Ag₃TiF₇ (R3m), hole-type charge carriers
functional: HSE06+SOC
remark: The holes are so heavy that they may hop rather than move in bands, which the calculation assumes
Seebeck coefficient at 600 K and a carrier concentration of 1e+18 cm⁻³: 899 μV/K
Seebeck coefficient at 600 K and a carrier concentration of 1e+19 cm⁻³: 701 μV/K
Seebeck coefficient at 600 K and a carrier concentration of 1e+20 cm⁻³: 502 μV/K
Seebeck coefficient at 600 K and a carrier concentration of 1e+21 cm⁻³: 303 μV/K

iridarsenite (IrAs₂), electron transport
functional: r2SCAN+SOC
remark: The undoped crystal's own electrons and holes change the coefficient by 10 μV/K or more up to 10¹⁹ per cm³ at 900 K, and the second set's often at heavier doping and lower temperature too. Those values hang on the gap, and on giving electrons and holes the same relaxation time. r2SCAN usually makes a gap too narrow. HSE06 gives these bands a gap of 1.28 eV
Seebeck coefficient at 600 K and a carrier concentration of 1e+18 cm⁻³: -649 μV/K
Seebeck coefficient at 600 K and a carrier concentration of 1e+19 cm⁻³: -454 μV/K
Seebeck coefficient at 600 K and a carrier concentration of 1e+20 cm⁻³: -269 μV/K
Seebeck coefficient at 600 K and a carrier concentration of 1e+21 cm⁻³: -146 μV/K